We ran r2SCAN+rVV10 on TlCs4Br5 [I4] and found that its energy above hull is 48 meV/atom, its cohesive energy is 3.08 eV/atom, its density is 4.21 g/cm³ and its formation energy with spin-orbit coupling is -1.772 eV/atom.

When dysprosium hexacyanocobaltate(III) [P63/mmc] is calculated with DFT (r2SCAN) (remark: 4f levels left out), the energy above hull is 237 meV/atom and the density is 2.03 g/cm³.